First-principles data

At the optB88-vdW level, RbK3Br4F4 (Amm2) shows a mean atomic volume of 24.5 A^3/atom. At the r²SCAN+rVV10 level, hexagonal Ca3GaN3 (P6_3/m, No. 176) shows a bulk elastic modulus of 90 GPa. According to TM, neutral interstitial Ga in tetragonal ScZnGa5 (P4/mmm, No. 123) (periodic cell with 28 atoms) has a D(E) averaged from about 0.4 eV below to about 0.4 eV above EF of 0.363 states/eV per atom. According to DFT (PBEsol), a (001) slab of orthorhombic Hf2TiPt3Zn3 (Cmcm, No. 63) has a γ_surf of 1.76 J/m2. At the DFT (r2SCAN) level, NdTm3S6 (P21/m) (at 300 K) shows a cubic force at classical thermal amplitudes (% of harmonic) of 17, a 4ph percentage of the scattering rate of heat-carrying modes of 4 and a percentage contribution of tunneling to thermal conductivity of 6. At the DFT (r2SCAN) level, orthorhombic TiCuGa (Imma, No. 74) shows an absorption cross section per unit volume of a small sphere in water from 400 to 700 nm of 18 μm²/μm³ and an absorption cross section per unit volume of a small sphere in water from 700 to 1350 nm of 5.6 μm²/μm³. According to hybrid DFT (HSE06), monoclinic Hf2NiSi2 (C2/m, No. 12) has a formation energy from the elements of -0.93 eV per atom. At the DFT (r2SCAN) level, monoclinic LiSrRu2O8 (C2/m, No. 12) shows a density of states at the Fermi energy of 0.32 per eV per atom. According to r²SCAN+rVV10, monoclinic NbVSe4 (P2/m, No. 10) has a monolayer work function of 5.45 eV, a monolayer thickness between outermost atomic centers of 3.24 Å, a layer strain upon isolation from the bulk of 0.0 %, a layer-to-layer distance in the crystal of 6.38 Å and a min. interlayer contact length of 3.70 Å. At the DFT (r2SCAN) level, monoclinic Ba2ReF8 (C2/m, No. 12) shows a TN of 1.5 K, a T_ord (mean field) of 2.6 K, an asymptotic Curie temperature of -2.3 K, a total magnon bandwidth W_mag of 0.46 meV, a maximum spin wave speed c_max of 0.28 km/s and a lowest magnon velocity of 0.14 km/s. According to DFT (r2SCAN), Na2Ra2UO2S4 (P-1) has an energy above hull (E_hull) of 0.0 meV per atom, an E_coh per atom of 4.82 eV per atom, a density ρ of 5.53 g cm⁻³ and a formation energy with SOC of -2.291 eV per atom. According to DFT (r2SCAN), cubic CrMn (Pm-3m, No. 221) has a μ_Cr of -2.89 Bohr magnetons and a μ_Mn of 3.72 Bohr magnetons. According to r²SCAN+rVV10, BaCaTe2 (R-3m) (at 600 K) has a median heat-carrier MFP of 13 nm, a median velocity of the phonons responsible for heat conduction of 1.7 km/s and a thermal-conductivity-weighted median phonon lifetime of 6.8 ps. At the DFT (r2SCAN) level, orthorhombic HfSb (Cmcm, No. 63) shows an absorptive part of the interband relative permittivity at 3 eV of 15 and an absorptive part of the interband relative permittivity at 5 eV of 15. According to DFT (r2SCAN), trigonal SrYNpO6 (P-31c, No. 163) has an electric field gradient (EFG) Vzz at strontium nuclei of 1.73 ×10²¹ V/m², a Sr-site field-gradient asymmetry parameter of 0.00, a size of the Sr NMR quadrupolar coupling CQ of 12.8 MHz, a highest Sr NQR frequency of 2.13 MHz, an electric field gradient (EFG) Vzz at yttrium nuclei of 8.47 ×10²¹ V/m² and an Y-site field-gradient asymmetry parameter of 0.00. At the r²SCAN+rVV10 level, monoclinic Ba3AuN (P2_1/m, No. 11) shows a mean atomic volume of 36.3 A^3/atom. According to DFT (r2SCAN), rhombohedral Sc4Ru2CuZn (R-3m, No. 166) has a mean atomic volume of 16.9 A^3/atom. At the hybrid DFT (HSE06) level, LaYCu2 (Fm-3m) (remark: doubtful: it includes the strain energy of another functional's geometry) shows a formation energy from the elements of -0.18 eV per atom. At the DFT (r2SCAN) level, orthorhombic HfPd8Al2 (Immm, No. 71) shows an absorption cross section per unit volume of a small sphere in water from 400 to 700 nm of 14 μm²/μm³ and an absorption cross section per unit volume of a small sphere in water from 700 to 1350 nm of 5.4 μm²/μm³. At the DFT (r2SCAN) level, LaRh2ZnSi (P4/nmm) (remark: metallic, and in good metals electrons carry most of the heat) shows a Pugh's ratio B/G of 2.60, a vl of 5.02 km/s, a vt of 2.53 km/s, an average elastic wave velocity vm of 2.84 km/s, a characteristic Debye temperature Θ of 323 K and a κph,min of 0.82 W/mK. At the r²SCAN+rVV10 level, triclinic C7H14ClNS2Sn (P-1, No. 2) shows a bulk elastic modulus of 11 GPa. According to PBEsol+DMFT, monoclinic ZrTaNi4Te6 (Pm, No. 6) has a largest local d moment surviving at long times in the paramagnet of 0.271 Bohr magnetons, a largest unscreened (instantaneous) d-shell local moment of 1.014 Bohr magnetons and a ratio of the quasiparticle effective mass to the band mass of 1.391. According to DFT (r2SCAN), triclinic Nd4PdO7 (P-1, No. 2) has a formation energy from the elements of -3.14 eV per atom. According to hybrid DFT (HSE06), triclinic Sr6La4Zn3Ru2O20 (P1, No. 1) has a calculated VBM–CBM gap of 2.06 eV.